At the r2SCAN level, Y(SeO3)F [P2_1/c] (remark: without LO-TO splitting) shows a highest Γ-point phonon frequency of 839 cm^-1. According to SevenNet-l3i5 (machine-learned potential), Pb3S2Se [Cmcm] (remark: doubtful: it relaxed to a cell whose proportions differ from the given one's by over 8%; without LO-TO splitting) has a highest Γ-point phonon frequency of 206 cm^-1. At the r²SCAN+rVV10 level, RbInTe2 [I4/mcm] (remark: without LO-TO splitting) shows a highest Γ-point phonon frequency of 188 cm^-1. According to r2SCAN, CaAuF4 [I4/mcm] (remark: without LO-TO splitting) has a highest Γ-point phonon frequency of 473 cm^-1.